compound & space group & system & functional & remark & result & expt. \\
\hline
orthorhombic Hf$_5$Cr & Cmmm, orthorhombic & same cell size and shape as Ti$_5$Cr & r2SCAN & - & electronic DOS in a window of about ±0.2 eV centered on the Fermi energy 0.927 states/eV per atom & - \\
tetragonal MgAu$_8$ & I4/mmm, tetragonal & same cell size and shape as MgPt$_8$ & PBEsol & - & electronic DOS in a window of about ±0.2 eV centered on the Fermi energy 0.293 states/eV per atom & - \\
Cu5Zn4In & P4/mmm & +1.6% uniaxial strain along [110] & LDA (VWN) & - & electronic DOS in a window of about ±0.2 eV centered on the Fermi energy 0.235 states/eV per atom & - \\
trigonal Cu$_7$Ag$_2$ & P-31m, trigonal & - & HSE06 & doubtful & electronic DOS in a window of about ±0.2 eV centered on the Fermi energy 0.197 states/eV per atom & - \\
SrMgInZn & R3m & - & r2SCAN & - & electronic DOS in a window of about ±0.2 eV centered on the Fermi energy 0.509 states/eV per atom; ⟨v$_F$⟩ 5.428 10⁵ m/s; free-carrier plasma energy averaged over all directions 4.233 eV; basal-plane Drude plasma energy ħω_p 4.530 eV; Drude plasma energy ħω_p along the c axis 3.565 eV; direction-averaged resistivity scaling figure of merit (ρ$_{0λ}$) 18.67 10⁻¹⁶ Ω m² & - \\
trigonal Ni$_2$PtAl$_3$ & P3m1, trigonal & - & PBEsol & - & electronic DOS in a window of about ±0.2 eV centered on the Fermi energy 0.500 states/eV per atom & - \\
tetragonal Cr$_2$Mn$_3$Al & P4/mmm, tetragonal & at 5 GPa & r2SCAN & - & electronic DOS in a window of about ±0.2 eV centered on the Fermi energy 0.491 states/eV per atom & - \\
trigonal Ir$_2$InO$_6$ (11-20) surface & P-31m, trigonal & 10.2 Å thick layer & PBEsol & doubtful: the cells may differ in a second way, such as a distortion that only some of them made, so their differences needn't come from the stated change & electronic DOS in a window of about ±0.2 eV centered on the Fermi energy 0.454 states/eV per atom; highest spin magnetic moment among all atomic sites 0.000 Bohr magnetons & - \\
hexagonal SrAgSn & P6$_3$/mmc, hexagonal & same cell size and shape as BaAgSn & HSE06 & - & electronic DOS in a window of about ±0.2 eV centered on the Fermi energy 0.629 states/eV per atom & - \\
tetragonal Ta$_3$PdNi$_2$ & P4/mmm, tetragonal & - & optB88-vdW & doubtful & electronic DOS in a window of about ±0.2 eV centered on the Fermi energy 0.961 states/eV per atom & - \\
Fe3Ir8 & C2/m & (100) surface, 12.2 Å film & HSE06 & - & electronic DOS in a window of about ±0.2 eV centered on the Fermi energy 0.550 states/eV per atom; spin polarisation of the electronic states near the Fermi level 4.17 %; highest spin magnetic moment among all atomic sites 3.604 Bohr magnetons & - \\
tetragonal CaAg$_3$Ga & I4mm, tetragonal & same cell size and shape as BaAg$_3$Ga & HSE06 & - & electronic DOS in a window of about ±0.2 eV centered on the Fermi energy 0.402 states/eV per atom & - \\
YPt3P & P4mm & -3% biaxial strain in the (001) plane & r2SCAN & - & electronic DOS in a window of about ±0.2 eV centered on the Fermi energy 0.355 states/eV per atom; strain energy per atom 31.57 meV atom⁻¹; average in-plane stress (tensile positive) -10.42 GPa & - \\
monoclinic CoPt$_2$Ni & P2/m, monoclinic & under biaxial strain of -1.2% in the (001) plane & HSE12 & - & electronic DOS in a window of about ±0.2 eV centered on the Fermi energy 0.268 states/eV per atom; spin polarisation of the electronic states near the Fermi level -6.10 %; highest spin magnetic moment among all atomic sites 2.281 Bohr magnetons; strain energy per atom 5.771 meV atom⁻¹; average in-plane stress (tensile positive) -5.725 GPa & - \\
trigonal SbGa$_3$N$_3$As & P3m1, trigonal & - & SCAN+rVV10 & - & electronic DOS in a window of about ±0.2 eV centered on the Fermi energy 0.213 states/eV per atom & - \\
tetragonal Pd$_2$Al & I4/mmm, tetragonal & - & LDA & - & electronic DOS in a window of about ±0.2 eV centered on the Fermi energy 0.324 states/eV per atom & - \\
Ti$_3$V$_2$C$_5$ & - & film with its surfaces parallel to the (010) planes, around 8 Å in thickness & LDA & - & electronic DOS in a window of about ±0.2 eV centered on the Fermi energy 0.276 states/eV per atom & - \\
tetragonal BaMgGa$_3$ (100) surface & I-4m2, tetragonal & 6.8 Å thick layer & PBEsol & - & electronic DOS in a window of about ±0.2 eV centered on the Fermi energy 0.729 states/eV per atom & - \\
monoclinic BaSnAs & P2$_1$/m, monoclinic & - & r2SCAN+SOC & doubtful & electronic DOS in a window of about ±0.2 eV centered on the Fermi energy 0.436 states/eV per atom & - \\
infinite-layer SrCuO$_2$ & P4/mmm, tetragonal & under biaxial strain of +0.8% in the (001) plane & r2SCAN & - & electronic DOS in a window of about ±0.2 eV centered on the Fermi energy 0.178 states/eV per atom; ⟨v$_F$⟩ 6.818 10⁵ m/s; strain energy per atom 1.905 meV atom⁻¹; average in-plane stress (tensile positive) 2.849 GPa & - \\
Ti4TaRu5 & P4/mmm & - & r2SCAN+SOC & doubtful & electronic DOS in a window of about ±0.2 eV centered on the Fermi energy 0.406 states/eV per atom & - \\
tetragonal Ir$_2$AgZn$_5$ & I4/mmm, tetragonal & - & MS0 & - & electronic DOS in a window of about ±0.2 eV centered on the Fermi energy 0.373 states/eV per atom & - \\
cubic perovskite strontium ferrate(IV) & - & - & PBEsol & - & electronic DOS in a window of about ±0.2 eV centered on the Fermi energy 0.222 states/eV per atom; spin polarisation of the electronic states near the Fermi level -29.98 %; highest spin magnetic moment among all atomic sites 2.724 Bohr magnetons & ordered moment 2.7 μB (cubic perovskite, for Fe, spiral order, near-stoichiometric oxygen) \\
Pd$_7$Ni$_5$ & - & film with its surfaces parallel to the (100) planes, around 11 Å in thickness & PBEsol & - & electronic DOS in a window of about ±0.2 eV centered on the Fermi energy 1.601 states/eV per atom; spin polarisation of the electronic states near the Fermi level -68.85 %; highest spin magnetic moment among all atomic sites 0.890 Bohr magnetons & - \\